## GaIn4P2As3 (Imm2)
r2SCAN meta-GGA results
frequency of the lowest Γ-point optical mode (negative values denote imaginary frequencies): 46.46 cm⁻¹

## BGaAl3As5 (No. 44)
SevenNet-0 (machine-learned potential) results
frequency of the lowest Γ-point optical mode (negative values denote imaginary frequencies): 62.75 cm⁻¹

## Rb2LiBi (No. 63), -2% biaxial strain in the (001) plane
PET-OMat-S (machine-learned potential) results
frequency of the lowest Γ-point optical mode (negative values denote imaginary frequencies): 34.89 cm⁻¹

## SiSb2Se4 (R-3m)
r2SCAN+rVV10 results
frequency of the lowest Γ-point optical mode (negative values denote imaginary frequencies): -54.88 cm⁻¹

## K2GaH5 (No. 123)
DFT (PBEsol) results
frequency of the lowest Γ-point optical mode (negative values denote imaginary frequencies): 92.05 cm⁻¹

## TaGe2 (P6422), on the lattice of TaSi2
PET-MAD-S 1.6 (machine-learned potential) results
frequency of the lowest Γ-point optical mode (negative values denote imaginary frequencies): 114.8 cm⁻¹

## Si2Ge3C (Imm2), +1.5% shear strain between [010] and [100]
DFT (PBEsol) results
frequency of the lowest Γ-point optical mode (negative values denote imaginary frequencies): 88.82 cm⁻¹

## Ga4NP3 (No. 38)
DFT (PBEsol) results
frequency of the lowest Γ-point optical mode (negative values denote imaginary frequencies): 70.92 cm⁻¹

## Ba2MgCrO6 (No. 139), on the lattice of Sr2MgCrO6
r2SCAN meta-GGA results
frequency of the lowest Γ-point optical mode (negative values denote imaginary frequencies): 149.0 cm⁻¹

## SrNaN (No. 107)
PET-OMAD-S+D3(BJ) (machine-learned potential) results
frequency of the lowest Γ-point optical mode (negative values denote imaginary frequencies): 71.56 cm⁻¹

## C12H4I4O2S4 (P-1), at 4 GPa
r2SCAN+rVV10 results
frequency of the lowest Γ-point optical mode (negative values denote imaginary frequencies): 51.32 cm⁻¹

## ordered In0.4Ga0.6P0.4As0.6 (No. 44), +1% biaxial strain in the (001) plane
r2SCAN meta-GGA results
frequency of the lowest Γ-point optical mode (negative values denote imaginary frequencies): 52.09 cm⁻¹

## CuNbO3 (No. 12), +3% biaxial strain in the (100) plane
DFT (PBEsol) results
frequency of the lowest Γ-point optical mode (negative values denote imaginary frequencies): 39.35 cm⁻¹

## CaMgS2O8 (No. 164)
MACE-MPA-0 (machine-learned potential) results
frequency of the lowest Γ-point optical mode (negative values denote imaginary frequencies): -73.16 cm⁻¹

## LaInZnSn (No. 47)
PET-OMAD-S (machine-learned potential) results
frequency of the lowest Γ-point optical mode (negative values denote imaginary frequencies): 59.34 cm⁻¹

## HfCu2Al (P63/mmc)
SevenNet-0 (machine-learned potential) results
frequency of the lowest Γ-point optical mode (negative values denote imaginary frequencies): 67.38 cm⁻¹

## TaMo2CN2 (No. 8)
PET-OMat-S (machine-learned potential) results
frequency of the lowest Γ-point optical mode (negative values denote imaginary frequencies): 194.6 cm⁻¹

## LaAuGa6 (No. 123)
PET-OMAD-S (machine-learned potential) results
frequency of the lowest Γ-point optical mode (negative values denote imaginary frequencies): 29.04 cm⁻¹

## Co2Si (Fm-3m)
PET-OMat-S (machine-learned potential) results
frequency of the lowest Γ-point optical mode (negative values denote imaginary frequencies): 236.7 cm⁻¹

## TiCo2Ge (No. 225), +1% biaxial strain in the (110) plane
DFT (PBEsol) results
frequency of the lowest Γ-point optical mode (negative values denote imaginary frequencies): 206.0 cm⁻¹

## K3BiSe4 (No. 65)
DFT (PBEsol) results
frequency of the lowest Γ-point optical mode (negative values denote imaginary frequencies): 27.18 cm⁻¹

## ordered Zr0.5Ti0.5CoCuIn (No. 115), +1.6% biaxial strain in the (110) plane, other dimensions held
r2SCAN meta-GGA results
frequency of the lowest Γ-point optical mode (negative values denote imaginary frequencies): 60.71 cm⁻¹

## Y4GaN5 (Immm), on the lattice of Sc4GaN5
HSE06 hybrid DFT results
frequency of the lowest Γ-point optical mode (negative values denote imaginary frequencies): -166.5 cm⁻¹

## CoMnCr4Se8 (No. 216)
DFT (PBEsol) results
remark: not the ground state
frequency of the lowest Γ-point optical mode (negative values denote imaginary frequencies): 79.15 cm⁻¹